r²SCAN+U, scaled to measurement run on Zn5Se4S in R3m finished: energy of Mn²⁺'s emission from r2SCAN+U = 2.24 eV
r²SCAN+U, scaled to measurement run on ZnZrNb2O8 in P2 finished: energy of Mn²⁺'s emission from r2SCAN+U = 1.89 eV